Simulation summary

With DFT (r2SCAN), we obtain for monoclinic Ta₁₂WO₃₃ (C2, #5) an upper limit of the energy barrier to polarisation reversal of 83.6 meV atom⁻¹, an upper bound to the double-well depth of the polar distortion of 83.6 meV atom⁻¹, an upper bound on the theoretical polarization switching field of 127 MV/cm and an excess energy of the non-polar reference phase over the polar crystal of 83.6 meV atom⁻¹.
With DFT (r2SCAN), we obtain for orthorhombic Ge₂ON₂ (Cmc2₁, #36) an upper limit of the energy barrier to polarisation reversal of 277 meV atom⁻¹, an upper bound to the double-well depth of the polar distortion of 277 meV atom⁻¹, an upper bound on the theoretical polarization switching field of 219 MV/cm and an excess energy of the non-polar reference phase over the polar crystal of 277 meV atom⁻¹.
With DFT (r2SCAN), we obtain for orthorhombic zinc diphosphide (ZnP₂) (Pna2₁, #33) an upper limit of the energy barrier to polarisation reversal of 227 meV atom⁻¹, an upper bound to the double-well depth of the polar distortion of 227 meV atom⁻¹, an upper bound on the theoretical polarization switching field of 88.6 MV/cm and an excess energy of the non-polar reference phase over the polar crystal of 227 meV atom⁻¹.
Calculations on orthorhombic potassium trisulfide (K₂S₃) (Cmc2₁, #36) with r²SCAN+rVV10 yield an upper limit of the energy barrier to polarisation reversal of 229 meV atom⁻¹, an upper bound to the double-well depth of the polar distortion of 109 meV atom⁻¹ and an excess energy of the non-polar reference phase over the polar crystal of 229 meV atom⁻¹.
Calculations on PtSiS (Pca21) with DFT (r2SCAN) yield an upper limit of the energy barrier to polarisation reversal of 338 meV atom⁻¹, an upper bound on the theoretical polarization switching field of 37.3 MV/cm and an excess energy of the non-polar reference phase over the polar crystal of 338 meV atom⁻¹.
With DFT (r2SCAN), we obtain for monoclinic Hf₃SnO₈ (P2, #3) an upper limit of the energy barrier to polarisation reversal of 75.9 meV atom⁻¹, an upper bound to the double-well depth of the polar distortion of 32.6 meV atom⁻¹ and an excess energy of the non-polar reference phase over the polar crystal of 32.6 meV atom⁻¹.
With DFT (r2SCAN), we obtain for MoB2O6 (C2) an upper limit of the energy barrier to polarisation reversal of 290 meV atom⁻¹, an upper bound to the double-well depth of the polar distortion of 254 meV atom⁻¹, an upper bound on the theoretical polarization switching field of 178 MV/cm and an excess energy of the non-polar reference phase over the polar crystal of 254 meV atom⁻¹.
With DFT (r2SCAN), we obtain for monoclinic SrCa₃Sn₄O₁₂ (Pm, #6) an upper limit of the energy barrier to polarisation reversal of 53.2 meV atom⁻¹, an upper bound to the double-well depth of the polar distortion of 53.2 meV atom⁻¹, an upper bound on the theoretical polarization switching field of 481 MV/cm and an excess energy of the non-polar reference phase over the polar crystal of 53.2 meV atom⁻¹.
Calculations on KTeOF3 (P21) with DFT (r2SCAN) yield an upper limit of the energy barrier to polarisation reversal of 96.3 meV atom⁻¹, an upper bound to the double-well depth of the polar distortion of 76.4 meV atom⁻¹, an upper bound on the theoretical polarization switching field of 58.0 MV/cm and an excess energy of the non-polar reference phase over the polar crystal of 96.3 meV atom⁻¹.